First-principles data

Q: What does r2SCAN give for cubic TaV (Pm-3m)?
A: The density of states N(E) averaged over approximately E_F ± 0.4 eV is 1.515 states/eV per atom and the ΔE_mix vs. Im-3m V and Im-3m Ta is 22.45 meV per atom.

Task: estimate the r2SCAN result for the tetragonal dimanganese arsenide(001) surface (d_slab = 19.0 Å).
Answer: total magnetic moment per atom 2.1 μB per atom

When unstrained Mg2Si (antifluorite, Fm-3m) is measured, the band gap is 0.77 eV (0 K).
Q: What does PBEsol give for cubic magnesium silicide (Fm-3m) (+0.8% [111] uniaxial strain) (remark: doubtful: the gap is so narrow that the bands may be crossed or inverted)?
A: The calculated E_g is 0.1 eV.

Q: What does PBEsol give for a 2D sheet of MoSSe (parallel-stacked bilayer, Se on top of S) (remark: doubtful)?
A: The ionization potential is 6.1 eV.